With DFT (PBEsol), we obtain for RuAsN (Pmn21, no. 31) a unit cell volume of 73.82 Å³, a number of atoms in the cell of 6 and a volume per atom of 12.30 Å³. Calculations on SrNi2Ge2 (Fmmm, no. 69) with HSEsol yield a volume of the conventional unit cell of 345.5 Å³, a number of atoms in the cell of 20 and a volume per atom of 17.28 Å³. With DFT-LDA, we obtain for In2Al5Sb4As3 (R3m) a unit-cell volume (hexagonal axes, Z = 3) of 1143 Å³ and a volume per atom of 27.22 Å³. Calculations on Fe2OF3 (Cmcm, no. 63) with PET-OMat-S (machine-learned potential) (remark: not the ground state) yield a volume of the unit cell of 290.7 Å³ and a number of atoms in the cell of 24.